First-principles data

Ca2CuAs2 (space group C2/m) | r2SCAN meta-GGA | interband transition threshold 0.88 eV | solar absorptivity of the opaque material 61 % | daylight transmittance of a 10 nm film 29 % | hyperbolic spectral bandwidth Δ(ħω) 0.00 eV | mean interband ε″ (800–2500 nm) 2.3